DFT results

GaP containing 1×10¹⁷ Zn atoms/cm³ and strained by +0.165%
functional: effective-mass theory with HSE06 parameters and dopant level
dopant binding energy E_B: 55.9 meV
⟨r²⟩^(1/2): 2.17 nm